Calculated properties

DFT (PBEsol) run on YGaGe2 (yttrium gallium germanide) [P4/mmm] finished: unit cell volume (4 atoms) = 76.18 Å³, volume per atom = 19.04 Å³
LAK run on ordered Sc0.5Ga0.5N [P3m1] finished: cell volume (4 atoms) = 53.44 Å³
HSEsol run on ZnCd3O4 [Pmmm] finished: cell volume (8 atoms) = 94.97 Å³
r2SCAN meta-GGA run on TaPt6Pb [Amm2] finished: unit cell volume (48 atoms) = 791.8 Å³
SOGGA11 run on Ag2LiSbS4 [I-4] finished: cell volume V (16 atoms) = 411.6 Å³
DFT (PBEsol) run on TiRhSn intermetallic [P63/mmc] finished: unit cell volume (6 atoms) = 98.49 Å³, volume per atom = 16.41 Å³
HSE06 hybrid DFT run on PbHfO3 (lead hafnium oxide) [R3m] finished: volume of the unit cell (hexagonal axes, 15 atoms) = 213.3 Å³
r2SCAN meta-GGA run on Mg2NiH4 (magnesium nickel hydride) [I41/a] finished: unit-cell volume (28 atoms) = 317.8 Å³, volume per atom = 11.35 Å³
DFT (PBEsol) run on Na2MgP (sodium magnesium phosphide) [P4/nmm] finished: unit-cell volume (16 atoms) = 398.4 Å³
r2SCAN meta-GGA run on Ti3ZnN (titanium zinc nitride) [P63/mmc] finished: unit cell volume (Z = 2) = 136.4 Å³, volume per atom = 13.64 Å³
r2SCAN meta-GGA run on In7SnO12 (indium tin oxide) [R-3] finished: unit cell volume (hexagonal axes, Z = 3) = 801.0 Å³
r2SCAN meta-GGA run on NaB2AsO6 [Pna21] finished: conventional cell volume = 540.8 Å³, number of atoms in the cell = 40
MACE-MPA-0 (machine-learned potential) run on K2TaNbO6 (potassium tantalum niobium oxide) [Pmm2] finished: unit cell volume = 133.8 Å³, number of formula units Z = 1, volume per atom = 13.38 Å³
r2SCAN meta-GGA run on SrAuAl intermetallic [P213] finished: conventional cell volume (Z = 4) = 318.1 Å³
r2SCAN meta-GGA run on Ag3AsSe4 [P-43m] finished: volume of the conventional unit cell (Z = 1) = 209.4 Å³
HISS run on HfTa2 intermetallic [P6/mmm] finished: unit-cell volume = 59.91 Å³, number of atoms in the cell = 3
r2SCAN meta-GGA run on Ba2PdInO6 (barium palladium indium oxide) [Fm-3m] finished: cell volume V = 556.8 Å³, number of formula units Z = 4, volume per atom = 13.92 Å³
HSE06 hybrid DFT run on cubic ZrCaO3 [Pm-3m] finished: volume of the unit cell (Z = 1) = 69.04 Å³
DFT (PBEsol) run on ZnTiLa2Sb2O2 [P-4m2] finished: volume of the conventional unit cell (Z = 1) = 166.0 Å³
SOGGA run on Ba2Ca8ZnCd [I4/mmm] finished: cell volume V = 909.4 Å³, number of formula units Z = 2
MACE-MPA-0 (machine-learned potential) run on La2FeAlSe6 (lanthanum iron aluminum selenide) [Fm-3m] finished: volume of the conventional unit cell (Z = 4) = 929.7 Å³
HSEsol run on Cd16Hg8Mg8Se31S [Cm] finished: unit cell volume (Z = 2) = 3519 Å³
r2SCAN meta-GGA run on AlB4N5 [I-4] finished: volume of the conventional unit cell (20 atoms) = 134.0 Å³, volume per atom = 6.702 Å³
RPBE run on FeBr2 (iron bromide) [P-3m1] (remark: it relaxed far from the starting structure) finished: cell volume V (Z = 1) = 99.42 Å³